Computed values

* HfMoO5 [P2_1/c]: r²SCAN+rVV10 total magnetization per formula unit 0.00 μ_B
* Ba3CaTi4O12 [Amm2]: r2SCAN total magnetic moment 0.00 μB/formula unit
* Fe4Co [I4/mmm]: r2SCAN total magnetization 12.42 μB per formula unit
* Mo3P7 [Im-3m]: r2SCAN total magnetic moment per formula unit 0.00 μB